{"formula": "Ti5Sn2As2", "sg": "Cmce", "xc": "r²SCAN", "E_hull [meV per atom]": 80, "cohesion energy [eV/atom]": 4.63, "electronic density of states at the Fermi level N(E_F) [per eV per atom]": 0.41, "Sommerfeld parameter γ from the bare DOS at E_F [mJ/(mol K²)]": 8.73, "D_calc [g/cm³]": 6.37, "formation energy per atom including spin-orbit coupling [eV/atom]": -0.661}
{"formula": "La₂Rh₄ZnAs₃", "sg": "P-4m2, no. 115", "xc": "r²SCAN", "E_hull [meV per atom]": 27, "cohesion energy [eV/atom]": 4.97, "electronic density of states at the Fermi level N(E_F) [per eV per atom]": 0.53, "Sommerfeld parameter γ from the bare DOS at E_F [mJ/(mol K²)]": 12.4, "D_calc [g/cm³]": 8.85}